First-principles data

crystal  space group  case  theory  result
Ti4Zn3Al  Pmmm  -  DFT-r2SCAN  plasma frequency ω_p 4.07 eV; RMS Fermi velocity 4.67 ×10⁵ m/s; figure of merit ρ_0λ 14.5 ×10⁻¹⁶ Ω m²; lowest plasma frequency ω_p 3.00 eV; highest plasma frequency ω_p in any direction 4.68 eV; product of resistivity and electron mean free path along the most favourable axis 11.3 ×10⁻¹⁶ Ω m²
Sr2Ge3O8  C2/m  Sr 3d5/2 core level  DFT-HSE06  binding energy relative to the valence band maximum 129.07 eV
Sr2IrPtCN  F222  -  DFT-PBEsol  formation energy per atom -0.45 eV/atom
RuSi15Ge16  I-43m  -  DFT-r2SCAN  lattice parameter along the a axis 11.08 Å
Rb2PdTe2  Immm  -  r²SCAN+rVV10  energy offset between the first and second valence bands 0.17 eV
RaTaNbSe4  Pbcm  -  DFT-HSE06  formation energy per atom -1.31 eV/atom
Sr4ScRh2O9  P321  -  DFT-r2SCAN  distance to the convex hull 0.0 meV atom⁻¹; E_coh 5.53 eV/atom; ρ_calc 5.68 g/cm^3
Sr2CoGa3  P63/mmc  -  DFT-r2SCAN  ρ_calc 5.64 g/cm^3
PrTmS3  P21/m  -  DFT-r2SCAN  C46 -3.1 GPa
Ca4TiN4  P-1  negative charge carriers (e⁻)  r²SCAN + SOC  peak τ-scaled power factor σS²/τ at 600 K under the constraint abs(S) ≥ 100 μV K⁻¹ 8.2 ×10¹⁰ W/(m K² s); peak τ-scaled power factor σS²/τ at 900 K under the constraint abs(S) ≥ 100 μV K⁻¹ 15 ×10¹⁰ W/(m K² s)
HgZn3Se4  I-42m  -  DFT-HSE06  V/N 24.5 Å³ per atom
NaGaIn2Br6  R-3  -  DFT-r2SCAN  lowest Γ-point phonon frequency excluding acoustic modes (imaginary reported as negative) 36.20 cm^-1; mean high-frequency relative permittivity 4.200; static refractive index n(0) averaged over directions 2.049